DFT results

1. manganese tetraboride [Pnnm]: PBEsol volume of the conventional unit cell (10 atoms) 71.28 Å³
2. Ge₂Li₃MgPd₂ [P3m1]: r2SCAN volume of the conventional unit cell 130.5 Å³, number of formula units Z 1
3. indium nitride: PBE volume of the conventional unit cell (4 atoms) 63.92 Å³
4. F₁₂Mn₂Pd₂Rb₃ [Pmm2]: r²SCAN+U volume of the conventional unit cell (19 atoms) 296.4 Å³
5. bismuth oxyiodate [Pca2₁]: PBE volume of the conventional unit cell 375.1 Å³, number of atoms in the cell 24
6. Cd₂P₂Ra [P3̄m1]: PET-MAD-S 1.6 (machine-learned potential) volume of the conventional unit cell 135.8 Å³, number of formula units Z 1
7. Cu₃O₄Zn [P4̄3n]: r²SCAN+U volume of the conventional unit cell 162.1 Å³, number of formula units Z 2
8. Li₃PaS₈U₃ [R3̄m]: r2SCAN volume of the conventional unit cell (hexagonal axes) 1037 Å³, number of formula units Z 3
9. Br₃CsK₂ [P3̄m1]: PBEsol volume of the conventional unit cell (Z = 1) 231.9 Å³
10. Cs4NaPbNS3 [P1]: r2SCAN volume of the conventional unit cell (30 atoms) 1079 Å³
11. Ag₂Al₂La [I4/mmm]: MACE-MPA-0 (machine-learned potential) volume of the conventional unit cell (Z = 2) 218.7 Å³
12. Mg₅Si [P6̄2m]: rev-vdW-DF2 volume of the conventional unit cell (Z = 1) 130.2 Å³, volume per atom 21.69 Å³